Simulation summary

| formula | case | method | remark | result | observed |
|---|---|---|---|---|---|
| R-3m PtCoO2(0001) on I41/a CaZnF4(112) | - | r2SCAN+rVV10 with HSE06 band edges | this method failed a lab check: a barrier's change between two metals on one substrate | electron barrier 2.33 eV; hole barrier 5.49 eV | - |
| IrSi–GaSb(100) interface | - | r2SCAN with HSE06 band edges | this method failed a lab check: a barrier's change between two contacts on one III–V crystal; this method failed a lab check: a barrier's change between two nitrides or other such compounds on Si or Ge | electron barrier 0.26 eV; hole barrier 0.28 eV | - |
| Sb–BP(110) interface | - | r2SCAN with HSE06 band edges | this method failed a lab check: a barrier's change between two contacts on one III–V crystal; this method failed a lab check: a barrier's change between two nitrides or other such compounds on Si or Ge | electron barrier 1.35 eV; hole barrier 0.60 eV | - |
| PdIn–ZnTe(110) interface | - | r2SCAN with HSE06 band edges | this method failed a lab check: a barrier's change between two contacts on one III–V crystal; this method failed a lab check: a barrier's change between two nitrides or other such compounds on Si or Ge | electron barrier 1.47 eV; hole barrier 0.493 eV | - |
| I4/mmm Rb2HgO2(001) contacted by Fm-3m Al(100) | - | r2SCAN+rVV10 with HSE06 band edges | this method failed a lab check: a barrier's change between two metals on one substrate | electron barrier 2.65 eV; hole barrier 0.738 eV | - |
| P4/mmm TiAlN2(001) [rock salt (100)] on Fd-3m ZnGa2O4(100) | - | r2SCAN+rVV10 with HSE06 band edges | this method failed a lab check: a barrier's change between two metals on one substrate | electron barrier 0.154 eV; hole barrier 4.27 eV | - |
| amorphous Ga0.6Ta0.4O1.63N0.18/4H-SiC interface | - | r2SCAN with hybrid band edges | a learned potential made the glass; this method failed a lab check: barrier for electrons | electron barrier 0.23 eV | - |
| monolayer GaTe on Sc(10-10) | - | r2SCAN+rVV10 with HSE06 band edges | the sheet didn't stay whole; this method failed a lab check: a barrier's change between two contacts, against spectra | electron barrier 1.16 eV; hole barrier 0.960 eV | - |
| Sn(100) in contact with Ta2O5(100) (B-type pentoxide type) | - | r2SCAN+rVV10 with HSE06 band edges | - | electron barrier 0.54 eV | - |
| P-4m2 AlInP2(100) [zincblende (110)] contacted by I4_1/amd Sn(100) | - | r2SCAN+rVV10 with HSE06 band edges | this method failed a lab check: a barrier's change between two metals on one substrate | electron barrier 1.04 eV; hole barrier 1.15 eV | - |
| WIr3 on BeTe(001) | - | r2SCAN with HSE06 band edges | this method failed its lab check | electron barrier 2.16 eV; hole barrier 0.24 eV | - |
| Zr–AlN(000-1) interface | - | r2SCAN with HSE06 band edges | this method failed its lab check | electron barrier 0.59 eV; hole barrier 5.02 eV | - |
| Pb(001) in contact with HfSiO4(100) (zircon type) | - | r2SCAN+rVV10 with HSE06 band edges | - | electron barrier 2.21 eV | - |
| substitutional C on the Si site at the type-A NiSi2/Si(111) interface | 1.95×10¹⁴/cm² | r2SCAN | another sort of site lies lower; a lone dopant may differ; an idealized interface; this method failed its lab check | electron barrier 0.61 eV; hole barrier 0.17 eV | - |
| Pnma LaLuO3(100) contacted by Im-3m Ta(110) | - | r2SCAN+rVV10 with HSE06 band edges | this method failed a lab check: a barrier's change between two metals on one substrate | electron barrier 1.91 eV; hole barrier 4.65 eV | - |
| In–AlSb(001) interface | - | r2SCAN with HSE06 band edges | this method failed a lab check: a barrier's change between two contacts on one III–V crystal; this method failed a lab check: a barrier's change between two nitrides or other such compounds on Si or Ge | electron barrier 1.14 eV; hole barrier 0.432 eV | - |
| Pa-3 ZnSe2(100) contacted by Fm-3m NbC(100) | - | r2SCAN+rVV10 with HSE06 band edges | this method failed a lab check: a barrier's change between two metals on one substrate | electron barrier 0.57 eV; hole barrier 1.09 eV | - |
| NiAl on Ge(001) | - | r2SCAN with HSE06 band edges | this method failed its lab check | electron barrier 0.55 eV; hole barrier 0.10 eV | - |
| P6_3mc InN(11-20) contacted by Im-3m Na(100) | - | r2SCAN+rVV10 with HSE06 band edges | this method failed a lab check: a barrier's change between two metals on one substrate | electron barrier -0.50 eV; hole barrier 1.18 eV | - |
| Ag3Sb–GaN(10-10) interface | - | r2SCAN with HSE06 band edges | this method failed its lab check | electron barrier 1.34 eV; hole barrier 1.81 eV | - |
| monolayer InSe contacted by TaS2 | - | r2SCAN+rVV10 with HSE06 band edges | this method failed a lab check: a barrier's change between two contacts, against spectra | electron barrier 1.77 eV; hole barrier 0.637 eV | - |
| Cmc2_1 Si2N2O(010) contacted by R-3m Bi(01-12) | - | r2SCAN+rVV10 with HSE06 band edges | this method failed a lab check: a barrier's change between two metals on one substrate | electron barrier 4.51 eV; hole barrier 2.14 eV | - |
| ZrSi–Si(111) interface, with Al segregation | - | r2SCAN with HSE06 band edges | this method failed its lab check | electron barrier 0.70 eV; hole barrier 0.42 eV | - |
| TiGe2–O-terminated diamond(100) interface | - | r2SCAN with HSE06 band edges | this method failed its lab check | electron barrier 2.88 eV; hole barrier 2.42 eV | - |
| Pd3B–AlN(000-1) interface | - | r2SCAN with HSE06 band edges | this method failed its lab check | electron barrier 2.12 eV; hole barrier 3.49 eV | - |
| Fm-3m SrS(100) contacted by P6/mmm NbAu2(11-20) | - | r2SCAN+rVV10 with HSE06 band edges | this method failed a lab check: a barrier's change between two metals on one substrate | electron barrier 0.675 eV; hole barrier 2.74 eV | - |
| P4_2/mnm ZnSb2O6(100) contacted by Fm-3m Al(100) | - | r2SCAN+rVV10 with HSE06 band edges | this method failed a lab check: a barrier's change between two metals on one substrate | electron barrier -0.678 eV; hole barrier 3.49 eV | - |
| Au(111) on ZrO2(210) (polar orthorhombic hafnia structure) | - | r2SCAN+rVV10 with HSE06 band edges | - | electron barrier 2.80 eV | Au on ZrO2: Schottky barrier for electrons = 3.5 eV (ALD film on (100) Si, internal photoemission) |
| P4_2/nmc ZrO2(001) contacted by P6/mmm ZrB2(11-20) | - | r2SCAN+rVV10 with HSE06 band edges | this method failed a lab check: a barrier's change between two metals on one substrate | electron barrier 1.68 eV; hole barrier 4.02 eV | - |
| Cd–CdS(000-1) interface | - | r2SCAN with HSE06 band edges | this method failed a lab check: a barrier's change between two contacts on one III–V crystal; this method failed a lab check: a barrier's change between two nitrides or other such compounds on Si or Ge | electron barrier 0.43 eV; hole barrier 1.73 eV | - |
| Im-3m Cs(111) on P63/mmc MoS2(0001) | - | r2SCAN+rVV10 with HSE06 band edges | this method failed a lab check: a barrier's change between two metals on one substrate | electron barrier 0.364 eV; hole barrier 1.08 eV | - |
| Immm K2PtS2(001) contacted by R-3m Sb(0001) | - | r2SCAN+rVV10 with HSE06 band edges | this method failed a lab check: a barrier's change between two metals on one substrate | electron barrier 1.83 eV; hole barrier 0.578 eV | - |